AgNi3 [Pm-3m], lattice parameters set to Ni3In values / DFT (r2SCAN) / lowest q = 0 optical phonon frequency ν_opt (minus sign if imaginary): 118.4 1/cm
Y3Rh4Zn4 [Immm] / DFT (r2SCAN) / ratio of absorption cross-section to particle volume for a small sphere suspended in water at wavelengths of 400 to 700 nm: 14 μm²/μm³ / ratio of absorption cross-section to particle volume for a small sphere suspended in water at wavelengths of 700 to 1350 nm: 4.1 μm²/μm³
CoCs2At4 [P2_1/m] / r2SCAN+rVV10 / ΔE_hull: 0.0 meV atom⁻¹ / calculated density: 5.81 g/cc / formation energy per atom including spin-orbit coupling: -0.854 eV atom⁻¹
ordered Sr0.5Ca0.5Bi2 [Pm] / r2SCAN+rVV10 / Drude plasma frequency: 4.55 eV / Fermi-surface rms average of vF: 9.17 ×10⁵ m/s / product of resistivity and mean free path: 24.6 ×10⁻¹⁶ Ω m² / lowest plasma frequency ωp: 1.61 eV / highest plasma frequency ωp in any direction: 5.56 eV / ρ × λ (best axis): 17.1 ×10⁻¹⁶ Ω m²
TiSc3N4 [Cmmm] / DFT (r2SCAN) / average volume per atom: 11 A^3/atom
Zr7Ca2O16 [Cm] / DFT (r2SCAN) / net magnetic moment μ: 0.0 Bohr magnetons per atom
VAuTlCl6 [P1] / r2SCAN+U+rVV10 / electron effective mass mn* (density of states): 6.1 m₀ / conduction band effective density of states Nc at room temperature: 3.8e+20 cm⁻³ / separation between the lowest conduction band and the next one of the same spin: 0.16 eV / absolute energy difference between the majority- and minority-spin conduction band edges: 1.01 eV / effective mass of a hole (m*h): 2.6 m₀ / hole DOS effective mass: 2.8 m₀
PtSc [Cmcm] / DFT (r2SCAN) / DOS at EF: 0.53 per eV per atom